First-principles data

crystal	symmetry	theory	result
ZnV2S6	C2/m	rev-vdW-DF2	volume of the conventional unit cell (Z = 2) 312.9 Å³; volume per atom 17.39 Å³
Cu1 F8 Na2 Zn1	Cmmm	r2SCAN	unit cell volume (24 atoms) 298.8 Å³
Ir3Ru2	I4/mmm	r2SCAN	unit cell volume 139.9 Å³; number of formula units Z 2
YAuGe	Cmc21	PET-OMAD-S (machine-learned potential)	conventional cell volume (12 atoms) 243.0 Å³